Calculated properties

Cr2FeGa (F-43m)
functional: AM05
remark: doubtful; another spin order may be lower
magnetic moment: 0.97 μB per formula unit

CuOF (No. 12)
functional: PBEsol+SOC
remark: doubtful: the run may have ended in a false, metastable or unconverged electronic or spin state
magnetic moment: 0.00 μB per formula unit

AgBiOS (No. 129)
functional: r2SCAN
magnetic moment: 0.00 μB per formula unit

potassium cadmium antimonide (KCdSb) (No. 129)
functional: r2SCAN
magnetic moment: 0.00 μB per formula unit